[r2SCANh] monoclinic WO3 in P21/c: unit-cell volume (32 atoms) = 427.5 Å³
[PET-OMat-S (machine-learned potential)] Hf2CuCo3 in No. 194: unit cell volume (12 atoms) = 165.8 Å³, volume per atom = 13.82 Å³
[RPBE] rutile RhO2: unit cell volume (Z = 2) = 65.25 Å³
[r2SCAN+D3(BJ)] He in No. 229 (remark: doubtful: two programs disagree under rVV10): cell volume V (2 atoms) = 85.06 Å³
[DFT-r2SCAN] AlGaTe3 in No. 9: cell volume (20 atoms) = 650.5 Å³
[r2SCAN+D3(BJ)] YHBr2 in No. 194: volume of the unit cell = 177.1 Å³, number of atoms in the cell = 8, volume per atom = 22.13 Å³
[PET-MAD-S 1.6 (machine-learned potential)] Ti3NiS6 in No. 148: unit cell volume (hexagonal axes) = 508.0 Å³, number of atoms in the cell = 30
[HSE06+D3] Al3TeSe2 in No. 12: volume of the unit cell (Z = 4) = 669.1 Å³
[r2SCAN+rVV10] Ba2NH in No. 166: unit-cell volume (hexagonal axes) = 282.4 Å³, number of atoms in the cell = 12
[r2SCAN+U] Na2Mn9SiO12 in No. 156: unit-cell volume (24 atoms) = 317.3 Å³
[DFT (LDA)] cubic Cs2SnBr6: unit-cell volume = 1166 Å³, number of formula units Z = 4
[DFT-PBEsol] MgBeZn2Se4 in No. 42: volume of the conventional unit cell = 695.1 Å³, number of formula units Z = 4
[DFT-PBEsol] KIO3 in No. 173: conventional cell volume = 244.5 Å³, number of atoms in the cell = 10
[vdW-DF-C09] CdP2 in No. 33: conventional cell volume (12 atoms) = 274.2 Å³
[SOGGA] Cs2RbAsF6 in No. 225: unit cell volume (40 atoms) = 826.1 Å³
[DFT-PBEsol] InGa3P3Sb in No. 160: conventional cell volume (hexagonal axes, 24 atoms) = 562.8 Å³
[DFT-r2SCAN] ScAlCO in R-3m: conventional cell volume (hexagonal axes) = 278.4 Å³, number of formula units Z = 6
[DFT-PBE] Pb2TaTiO6 in Fm-3m: volume of the unit cell (40 atoms) = 525.8 Å³, volume per atom = 13.15 Å³
[r2SCAN+D4] CuNbCl6 in No. 1: volume of the conventional unit cell (Z = 1) = 191.7 Å³
[r2SCAN+rVV10] Li2MoO3(TeO3) in R3: volume of the conventional unit cell (hexagonal axes, 30 atoms) = 345.6 Å³
[DFT (LDA)] BaSiTe3 in No. 2: volume of the unit cell (Z = 2) = 330.9 Å³, volume per atom = 33.09 Å³
[DFT-r2SCAN] V4GaGeC2 in P-6m2: unit cell volume (Z = 1) = 94.03 Å³
[DFT-HSE06] Ba4Ni4SiGe7 in No. 8: unit-cell volume = 685.0 Å³, number of formula units Z = 2
[DFT-PBE] CoAsS in Pmn21: volume of the unit cell = 89.46 Å³, number of formula units Z = 2